First-principles data

1. Sc4S3O3 (C2), with the lattice vectors of Ti4S3O3: PBEsol lowest zone-centre optic mode frequency (negative when imaginary) -68.85 cm⁻¹
2. TaPd2 (Immm), -2.25% (100) biaxial strain: PBEsol lowest zone-centre optic mode frequency (negative when imaginary) 125.7 cm⁻¹
3. In2Se2BrI (Cm): LDA (remark: doubtful: it relaxed to a cell whose proportions differ from the given one's by over 8%) lowest zone-centre optic mode frequency (negative when imaginary) 26.66 cm⁻¹
4. cubic BaF2 (Fm-3m), -1.6% biaxial strain in the (110) plane: r²SCAN lowest zone-centre optic mode frequency (negative when imaginary) 188.5 cm⁻¹, average lattice thermal conductivity at room temperature 9.525 W/mK, mean κ_lat of the monoisotopic crystal at room temperature 9.558 W/mK; vs experiment: unstrained BaF2 (cubic, Fm-3m): thermal conductivity = 11.7 W/(m K) (286 K)
5. RbLaSe2 (P-3m1): r²SCAN (remark: doubtful: the result may have an error that comes from the set-up or the analysis) lowest zone-centre optic mode frequency (negative when imaginary) 33.60 cm⁻¹
6. W2Al (I4/mmm): HSEsol+SOC lowest zone-centre optic mode frequency (negative when imaginary) 148.7 cm⁻¹
7. ordered In0.4Al0.6N (R3m), +2% (0001) biaxial strain: r2SCAN+D3(BJ) lowest zone-centre optic mode frequency (negative when imaginary) 64.74 cm⁻¹, one-third of the trace of the high-frequency dielectric tensor 5.431, n_avg (long-wavelength limit, mean over directions) 2.331
8. Ti2NbTe2 (I4/mmm): HSE06+D3(BJ) lowest zone-centre optic mode frequency (negative when imaginary) 78.67 cm⁻¹
9. Zn2SiSeS3 (P1): r²SCAN lowest zone-centre optic mode frequency (negative when imaginary) 93.52 cm⁻¹
10. chalcopyrite AgAlTe2, +0.8% (110) biaxial strain: r²SCAN lowest zone-centre optic mode frequency (negative when imaginary) 32.57 cm⁻¹, one-third of the trace of the high-frequency dielectric tensor 7.586, n_avg (long-wavelength limit, mean over directions) 2.754
11. FrKF2 (R-3m), -3.6% biaxial strain parallel to (0001), zero out-of-plane strain: r²SCAN lowest zone-centre optic mode frequency (negative when imaginary) 74.53 cm⁻¹, one-third of the trace of the high-frequency dielectric tensor 2.358, n_avg (long-wavelength limit, mean over directions) 1.536, Δn (ne − no) -0.039
12. Pb7Sn3 (C2/m), +2% biaxial strain in the (001) plane, other dimensions held: PBEsol lowest zone-centre optic mode frequency (negative when imaginary) 22.63 cm⁻¹
13. Ag2RbPS4 (I-42m): PBEsol lowest zone-centre optic mode frequency (negative when imaginary) 28.65 cm⁻¹, one-third of the trace of the high-frequency dielectric tensor 6.329, n_avg (long-wavelength limit, mean over directions) 2.516, Δn (ne − no) -0.163
14. Ta2NbB6 (P6/mmm): PBEsol lowest zone-centre optic mode frequency (negative when imaginary) 149.1 cm⁻¹, phonon resistivity ρph perpendicular to c at room temperature 10.10 μΩ cm, phonon contribution to the c-axis resistivity at room temperature 10.00 μΩ cm, total EPC strength λ 0.786, electronic MFP λe (T = 300 K) 6.682 nm
15. LaPdGeC (P4/nmm): PBEsol lowest zone-centre optic mode frequency (negative when imaginary) 85.72 cm⁻¹, phonon resistivity ρph perpendicular to c at room temperature 49.93 μΩ cm, phonon contribution to the c-axis resistivity at room temperature 40.82 μΩ cm, total EPC strength λ 0.643, electronic MFP λe (T = 300 K) 4.337 nm
16. MoFe3Si2 (P4/mmm), +1.6% uniaxial strain along [001]: MACE-MPA-0 (machine-learned potential) lowest zone-centre optic mode frequency (negative when imaginary) 94.53 cm⁻¹
17. NaRhS2 (P-3m1), uniaxial [11-20] strain of +2%, laterally clamped: r2SCAN+D3(BJ)-ATM lowest zone-centre optic mode frequency (negative when imaginary) 130.4 cm⁻¹, one-third of the trace of the high-frequency dielectric tensor 9.643, n_avg (long-wavelength limit, mean over directions) 3.105
18. Zn2SiO4 (I-42m): PBEsol lowest zone-centre optic mode frequency (negative when imaginary) 138.2 cm⁻¹, one-third of the trace of the high-frequency dielectric tensor 3.288, n_avg (long-wavelength limit, mean over directions) 1.813, Δn (ne − no) -0.009; vs experiment: Zn2SiO4 (willemite, R-3): refractive index = 1.69 (at 589 nm, single value), size of the birefringence = 0.03 (at 589 nm)
19. Rh2In3 (P-3m1): vdW-DF-cx lowest zone-centre optic mode frequency (negative when imaginary) 101.9 cm⁻¹
20. chalcopyrite CuGaS2 (I-42d), uniaxially strained by -3% along [110]: r²SCAN lowest zone-centre optic mode frequency (negative when imaginary) 83.62 cm⁻¹
21. KSrRhH6 (F-43m), +1% (110) biaxial strain: r²SCAN lowest zone-centre optic mode frequency (negative when imaginary) 115.6 cm⁻¹, one-third of the trace of the high-frequency dielectric tensor 3.372, n_avg (long-wavelength limit, mean over directions) 1.836
22. GaAs (P42/mnm), +3.6% (001) biaxial strain: r²SCAN lowest zone-centre optic mode frequency (negative when imaginary) 38.88 cm⁻¹
23. greenockite (CdS), uniaxial [0001] strain of +2%, laterally clamped: PBEsol lowest zone-centre optic mode frequency (negative when imaginary) 44.23 cm⁻¹
24. Y2FeZnO6 (R-3), with the lattice vectors of La2FeZnO6: PBEsol lowest zone-centre optic mode frequency (negative when imaginary) 128.9 cm⁻¹
25. BaAl2Te4 (Cccm): PET-MAD-S 1.6+D3(BJ) (machine-learned potential) lowest zone-centre optic mode frequency (negative when imaginary) 29.66 cm⁻¹, average lattice thermal conductivity at room temperature 1.699 W/mK, mean κ_lat of the monoisotopic crystal at room temperature 1.717 W/mK
26. MoPd3 (P63/mmc): EAM (force field) lowest zone-centre optic mode frequency (negative when imaginary) 65.85 cm⁻¹
27. Hg2GeTe4 (I-4), applied [001]–[100] shear of +1.12%: r²SCAN lowest zone-centre optic mode frequency (negative when imaginary) 32.30 cm⁻¹
28. Pt4Mg3In5 (P-43m): PET-OMat-S (machine-learned potential) lowest zone-centre optic mode frequency (negative when imaginary) 61.62 cm⁻¹
29. CdZnHg2STe3 (Amm2), -2.4% (001) biaxial strain: vdW-DF2 lowest zone-centre optic mode frequency (negative when imaginary) 13.24 cm⁻¹
30. 2H-WSe2, applied [1-100]–[11-20] shear of +6.75%: LDA lowest zone-centre optic mode frequency (negative when imaginary) 24.17 cm⁻¹
31. beta-CuCNS (P63mc), -1% (10-10) biaxial strain: r²SCAN lowest zone-centre optic mode frequency (negative when imaginary) 19.32 cm⁻¹, one-third of the trace of the high-frequency dielectric tensor 4.607, n_avg (long-wavelength limit, mean over directions) 2.147
32. Sc2RuIn (P4/mmm), at 6 GPa: HSE06 lowest zone-centre optic mode frequency (negative when imaginary) 125.5 cm⁻¹